Calculated properties

## NiCo5Ru (Cm, monoclinic)
DFT (PBEsol) results
net magnetic moment μ: 1.21 μB/atom

## RuP (Pnma)
r2SCAN meta-GGA results
calculated density: 8.13 g/cc
crystal binding energy relative to isolated atoms: 5.47 eV per atom
density of states at the Fermi level: 0.20 per eV per atom
experiment: density = 8.194 g/cm³ (x-ray)